[r2SCAN] ScHfRe₃Al (space group No. 186): conventional cell volume (12 atoms) = 203.2 Å³
[SCAN] γ-Si3N4 (space group Fd-3m): conventional cell volume (Z = 8) = 460.5 Å³
[r2SCAN] K₂SrCl₄ (space group No. 122): conventional cell volume (Z = 4) = 769.4 Å³
[r2SCAN+SOC] InGa₂BSb₃P (space group No. 8): conventional cell volume (16 atoms) = 405.1 Å³, volume per atom = 25.32 Å³
[HSEsol] Ba₆Co₂NiGe₃ (space group No. 8) (remark: doubtful): conventional cell volume = 894.8 Å³, number of formula units Z = 2, volume per atom = 37.28 Å³
[rVV10] tungsten(IV) oxide (WO₂) (space group No. 194): conventional cell volume (Z = 2) = 70.49 Å³, volume per atom = 11.75 Å³
[r2SCAN] ZrTa₂C₃ (space group No. 70): conventional cell volume (Z = 16) = 1120 Å³
[r2SCAN] Ba2Ca2P2O (space group I4/mmm): conventional cell volume (14 atoms) = 361.6 Å³, volume per atom = 25.83 Å³
[PBEsol] URu₂Si₂ (space group No. 139) (remark: not the ground state): conventional cell volume = 159.3 Å³, number of atoms in the cell = 10
[GFN1-xTB (tight binding)] SiGe (space group No. 12): conventional cell volume = 370.2 Å³, number of formula units Z = 8, volume per atom = 23.14 Å³
[PBEsol] YZnSi (space group No. 109): conventional cell volume = 228.9 Å³, number of atoms in the cell = 12
[PET-OMat-S (machine-learned potential)] TaNbMo₂ (space group No. 6): conventional cell volume = 67.68 Å³, number of formula units Z = 1
[HSE06] TaPtAl (space group F-43m): conventional cell volume (12 atoms) = 218.5 Å³
[r2SCAN] Sc₂Nb₃Si₄ (space group No. 14): conventional cell volume (18 atoms) = 302.2 Å³, volume per atom = 16.79 Å³
[r2SCAN] Y2Ir4AlSn3 (space group P-4m2): conventional cell volume (Z = 1) = 202.3 Å³
[Stillinger-Weber (force field)] Cd₄SSe₂Te (space group No. 160): conventional cell volume (hexagonal axes) = 681.2 Å³, number of formula units Z = 3, volume per atom = 28.38 Å³